First-principles data

r2SCAN run on Mg2RhZn (Cmcm) finished: electrons per atom (filled shells, Rh 4d) = 9.0, band centre from the Fermi level (filled shells, Rh 4d) = -2.27 eV, electrons per atom (filled shells, Zn 3d) = 10, band centre from the Fermi level (filled shells, Zn 3d) = -7.60 eV
r2SCAN run on AlCa₂O₆Pt (P2₁/c) (remark: metallic, and in good metals electrons carry most of the heat) finished: bulk over shear modulus = 2.16, longitudinal sound speed = 7.06 km/s, transverse sound speed = 3.77 km/s, mean sound speed = 4.22 km/s, Debye temperature = 568 K, minimum lattice thermal conductivity = 1.7 W/(m K)
r2SCAN run on ordered Ta₀.₇Nb₀.₃ (P2₁/m) finished: nearest neighbours (Ta–Nb) = 2.84 Å, nearest neighbours (Ta–Ta) = 2.85 Å
WC run on CdHgSe₂Te₄Zn₄ (P2) (remark: doubtful: it includes the strain energy of another functional's geometry) finished: energy of mixing from CdZn2SeTe2 and HgZn2SeTe2 in the P2 structure = 0.133 meV/atom
r2SCAN+rVV10 run on HgCdTe2 (Cm) (remark: without LO-TO splitting) finished: highest zone-center phonon = 151 cm⁻¹
r2SCAN+rVV10 run on AgInSe₃Zn (C222₁), neutral Ag monovacancy (V_Ag), Ag-rich finished: formation energy = 0.68 eV
PBEsol run on CsF₆LiPd (P312) finished: lowest optical phonon at the zone centre (negative if imaginary) = 48.15 cm⁻¹
r2SCAN run on CuInTi₂ (I4/mmm) (remark: metallic, and in good metals electrons carry most of the heat) finished: bulk over shear modulus = 2.05, longitudinal sound speed = 5.32 km/s, transverse sound speed = 2.89 km/s, mean sound speed = 3.23 km/s, Debye temperature = 376 K, minimum lattice thermal conductivity = 0.95 W/(m K)
r2SCAN+rVV10 run on Fr₄H₂S (I4̄2d) finished: energy above hull = 21 meV/atom, density = 5.92 g/cm³, formation energy with spin-orbit coupling = -0.623 eV/atom
LDA run on F₃OPd (C2/m) finished: volume = 11.9 Å³ per atom
r2SCAN+rVV10 run on TaC₁₀N₂H₁₀Cl₄ (C2/m) finished: nearest neighbours (H–C) = 1.08 Å, nearest neighbours (N–C) = 1.35 Å, nearest neighbours (N–Ta) = 2.20 Å, nearest neighbours (Ta–Cl) = 2.37 Å
r2SCAN+U run on Tutton salt Tl₂Ni(SO₄)₂·6H₂O finished: other spins edge below the valence band top = 0.04 eV, other spins edge above the conduction band bottom = 0.29 eV
r2SCAN run on AsLa₂Pt₆ (C2/m) finished: field gradient Vzz (La) = -1.20 ×10²¹ V/m², field gradient's asymmetry (La) = 0.81, quadrupole coupling size (La) = 5.97 MHz, highest NQR line (La) = 1.19 MHz, field gradient Vzz (As) = 2.56 ×10²¹ V/m², field gradient's asymmetry (As) = 0.40
r2SCAN+rVV10 run on palladium ditelluride (C2/m) finished: mean Bader charge (Pd) = -0.16 e, mean Bader charge (Te) = 0.08 e
r2SCAN+rVV10 run on Bi₃La (I4/mmm) finished: interband ε2 (3 eV) = 13, interband ε2 (5 eV) = 5.9
HSE06 run on NaErS2 (R-3m), Er vacancy (remark: further charges may be stable; 4f levels left out) finished: transition level above valence band (+3/+1) = 0.43 eV, transition level below conduction band (+3/+1) = 2.82 eV, transition level above valence band (+1/-1) = 1.20 eV, transition level below conduction band (+1/-1) = 2.06 eV, transition level above valence band (-1/-3) = 1.40 eV, transition level below conduction band (-1/-3) = 1.85 eV
r2SCAN+U run on AgCuFeO4 (C2/m) finished: shear modulus = 24.6 GPa, Young's modulus = 68.7 GPa, Poisson ratio = 0.40, density = 5.91 g/cm³, hydrostatic bulk modulus = 111 GPa, universal anisotropy index = 3.4
r2SCAN+D3(BJ) run on KRbSe₅ (Cm), neutral K monovacancy (V_K), 28-atom cell, chemical potentials of the pure elements finished: formation energy = 3.24 eV
r2SCAN run on CdY2Ag (P4/mmm), -1.2% biaxial strain in the (001) plane finished: volume = 24.8 Å³ per atom
r2SCAN run on Al₆CuRu₅ (Immm) finished: shear modulus = 115 GPa, Young's modulus = 290 GPa, Poisson ratio = 0.26, density = 7.66 g/cm³, hydrostatic bulk modulus = 204 GPa, universal anisotropy index = 0.07
r2SCAN run on Ga₂Mg₅Sn₂ (Cmce) finished: states at Fermi level with spin-orbit coupling = 0.37 per eV per atom
r2SCAN+rVV10 run on cesium peroxide (Immm), hole trapped by its own lattice distortion finished: trapping energy = 0.45 eV, level above valence band = 1.33 eV, distortion energy = 0.88 eV, hopping barrier = 0.25 eV
r2SCAN run on orthorhombic MnCoSi (Pnma) finished: shear modulus = 93 GPa, Young's modulus = 236 GPa
r2SCAN run on LiBa3Ir2O9 (P63/mmc) finished: field gradient Vzz (Li) = 0.025 ×10²¹ V/m², quadrupole coupling size (Li) = 0.024 MHz, highest NQR line (Li) = 0.012 MHz